Calculated properties

r²SCAN gives Pd8SnP2 (palladium tin phosphide) [No. 12] an imaginary part of the interband dielectric function at 0.5 eV of 75, an imaginary part of the interband dielectric function at 0.75 eV of 40, an imaginary part of the interband dielectric function at 1 eV of 33, an imaginary part of the interband dielectric function at 1.25 eV of 30, an imaginary part of the interband dielectric function at 1.5 eV of 22 and an imaginary part of the interband dielectric function at 2 eV of 16. r²SCAN predicts that MgFeRh2 [Fm-3m] has an imaginary part of the interband dielectric function at 3 eV of 17 and an imaginary part of the interband dielectric function at 5 eV of 5.2. r²SCAN predicts that intermetallic YCdZn [No. 189] has an imaginary part of the interband dielectric function at 0.5 eV of 46, an imaginary part of the interband dielectric function at 0.75 eV of 27, an imaginary part of the interband dielectric function at 1 eV of 24, an imaginary part of the interband dielectric function at 1.25 eV of 25, an imaginary part of the interband dielectric function at 1.5 eV of 23 and an imaginary part of the interband dielectric function at 2 eV of 23. r²SCAN gives Ir2SnSb (iridium tin antimonide) [No. 26] an imaginary part of the interband dielectric function at 0.5 eV of 13, an imaginary part of the interband dielectric function at 0.75 eV of 15, an imaginary part of the interband dielectric function at 1 eV of 37, an imaginary part of the interband dielectric function at 1.25 eV of 31, an imaginary part of the interband dielectric function at 1.5 eV of 27 and an imaginary part of the interband dielectric function at 2 eV of 19. r²SCAN predicts that PuNi3-type YIr3 has an imaginary part of the interband dielectric function at 0.5 eV of 109, an imaginary part of the interband dielectric function at 0.75 eV of 65, an imaginary part of the interband dielectric function at 1 eV of 54, an imaginary part of the interband dielectric function at 1.25 eV of 50, an imaginary part of the interband dielectric function at 1.5 eV of 45 and an imaginary part of the interband dielectric function at 2 eV of 28. r²SCAN predicts that intermetallic MnIrCuGa [No. 216] has an imaginary part of the interband dielectric function at 3 eV of 12 and an imaginary part of the interband dielectric function at 5 eV of 9.0. r²SCAN+rVV10 gives intermetallic HfZr3Bi4 [No. 59] an imaginary part of the interband dielectric function at 3 eV of 14 and an imaginary part of the interband dielectric function at 5 eV of 11. r²SCAN predicts that Pt2Cu3 [R-3m] has an imaginary part of the interband dielectric function at 0.5 eV of 40, an imaginary part of the interband dielectric function at 0.75 eV of 78, an imaginary part of the interband dielectric function at 1 eV of 44, an imaginary part of the interband dielectric function at 1.25 eV of 28, an imaginary part of the interband dielectric function at 1.5 eV of 25 and an imaginary part of the interband dielectric function at 2 eV of 15.